| compound | symmetry | method | result |
|---|---|---|---|
| CaPbTi2O6 | Amm2 | MACE-MPA-0 (machine-learned potential) | unit cell volume (20 atoms) 269.8 Å³ |
| ScCm7Mo6O30 | R-3 | r2SCAN+U | unit cell volume (hexagonal axes) 1661 Å³; number of atoms in the cell 132 |